Within r2SCAN+rVV10, SiTe3 (Pna2_1) is found to have a density of 4.97 g cm⁻³, a formation energy with respect to competing phases of 12 meV/atom and an E_coh of 3.13 eV per atom.
non-crystalline Si0.71Ca0.29O0.78N0.62 was studied in r2SCAN+rVV10 (remark: a learned potential made the glass), where its density equals 2.791 g cm⁻³, its Young's modulus (Y) equals 112.689 GPa, its mean coordination of the cations equals 4.569, its mean bond length equals 1.976 Å and its ΔE_f equals -2.229 eV per atom.
Within r2SCAN, Y3CuSe6 (P-1) is found to have a density of 5.278 g cm⁻³, an average nearest-neighbor distance of 2.624 Å, a cell parameter a of 4.279 Å, a b of 6.969 Å, a c-axis length of 8.762 Å and a first-shell ⟨d⟩ at the Se site of 2.723 Å.
Within r2SCAN+rVV10, ZrCuSiAs (P4/nmm) is found to have a density of 6.68 g cm⁻³, a formation energy with respect to competing phases of 4 meV/atom, an E_coh of 5.20 eV per atom and a total DOS at the Fermi energy of 0.15 per eV per atom.
non-crystalline (HfO2)0.675(Nb2O5)0.205(Y2O3)0.119 was studied in r2SCAN+rVV10 (remark: a learned potential made the glass), where its density equals 7.14 g cm⁻³.
Cu7Al2O10 (P-1) was studied in r2SCAN+U+rVV10, where its density equals 5.71 g cm⁻³ and its formation energy with respect to competing phases equals 31 meV/atom.
Within r2SCAN+rVV10, non-crystalline (Ta2O5)0.242(SiO2)0.46(HfO2)0.298 (remark: a learned potential made the glass) is found to have a density of 5.755 g cm⁻³, a Young's modulus (Y) of 76.997 GPa, a mean coordination of the cations of 5.011, a mean bond length of 1.882 Å and a ΔE_f of -3.131 eV per atom.
UO3 (Cmcm) was studied in r2SCAN+rVV10, where its density equals 8.30 g cm⁻³, its formation energy with respect to competing phases equals 101 meV/atom and its E_coh equals 6.78 eV per atom. In experiments on UO3 (γ), the density is 8.02 g/cm³.
CuZr2S4 (Fd-3m) was studied in r2SCAN+rVV10, where its density equals 4.46 g cm⁻³, its formation energy with respect to competing phases equals -5 meV/atom, its E_coh equals 5.61 eV per atom and its total DOS at the Fermi energy equals 0.38 per eV per atom.
non-crystalline Si0.63Al0.37O1.39N0.28 was studied in r2SCAN+rVV10 (remark: a learned potential made the glass), where its density equals 2.637 g cm⁻³, its Young's modulus (Y) equals 107.584 GPa, its mean coordination of the cations equals 4.053, its mean bond length equals 1.707 Å and its ΔE_f equals -2.642 eV per atom.
Within r2SCAN+rVV10, PdIn2GeTe5 (P2_1) is found to have a density of 6.13 g cm⁻³, a formation energy with respect to competing phases of 68 meV/atom, an E_coh of 3.22 eV per atom and a total DOS at the Fermi energy of 0.27 per eV per atom.
Mn5Cu (Cmmm) was studied in r2SCAN, where its density equals 6.665 g cm⁻³, its average nearest-neighbor distance equals 2.654 Å, its cell parameter a equals 3.921 Å, its b equals 11.03 Å, its c-axis length equals 3.896 Å and its avg. NN distance at the Cu site (12 neighbors) equals 2.697 Å.
rock-salt MgSe was studied in r2SCAN+rVV10, where its density equals 4.23 g cm⁻³, its formation energy with respect to competing phases equals -720 meV/atom and its E_coh equals 3.73 eV per atom. As measured, it has a density of 4.2 g/cm³ (rock salt). As measured, MgSe (phase not stated) has a cohesive energy of 662 kJ/mol (heats of formation).
Within r2SCAN+rVV10, Ba2AgInTe3 (Cmce) is found to have a density of 5.66 g cm⁻³, a formation energy with respect to competing phases of 131 meV/atom and an E_coh of 3.73 eV per atom.
Within r2SCAN, Sc6Pd16Sn7 (Fm-3m) is found to have a density of 8.79 g cm⁻³, a formation energy with respect to competing phases of 73 meV/atom, an E_coh of 4.62 eV per atom and a total DOS at the Fermi energy of 0.53 per eV per atom.
MnRhAl (P4/mmm) was studied in r2SCAN, where its density equals 7.41 g cm⁻³, its formation energy with respect to competing phases equals 64 meV/atom, its E_coh equals 4.80 eV per atom and its total DOS at the Fermi energy equals 0.40 per eV per atom.
ZnTiF6 (Fm-3m) was studied in r2SCAN, where its density equals 3.24 g cm⁻³, its formation energy with respect to competing phases equals 8 meV/atom and its E_coh equals 4.70 eV per atom.
Within PBEsol, Cu3AgCd2Sn2Se8 (C2) is found to have a density of 5.820 g cm⁻³, an average nearest-neighbor distance of 2.457 Å, a cell parameter a of 8.307 Å, a b of 11.51 Å, a c-axis length of 8.312 Å and a cell angle beta (conventional cell) of 90.05 °.
ZrS2 (P6_3/mmc) was studied in r2SCAN+rVV10 (remark: elastically unstable), where its density equals 3.44 g cm⁻³. As measured, ZrS2 (hexagonal, P-3m1) has a density of 3.87 g/cm³.
Within r2SCAN, La4NiCu3 (Pmm2) is found to have a density of 6.84 g cm⁻³.
Within r2SCAN, CaBi2O4 (R3m) is found to have a density of 7.17 g cm⁻³.
Within r2SCAN+rVV10, La3YTe6 (R3) is found to have a density of 5.34 g cm⁻³, a formation energy with respect to competing phases of 117 meV/atom and an E_coh of 4.93 eV per atom.
non-crystalline (Ta2O5)0.27(SiO2)0.527(Y2O3)0.081(TiO2)0.122 was studied in a learned potential, where its density equals 4.699 g cm⁻³, its number density of atoms equals 67.060 atoms/nm³ and its average cation CN equals 4.953.
Within r2SCAN, Sc5AsS4 (Immm) is found to have a density of 3.89 g cm⁻³, a formation energy with respect to competing phases of 13 meV/atom, an E_coh of 5.49 eV per atom and a total DOS at the Fermi energy of 0.48 per eV per atom.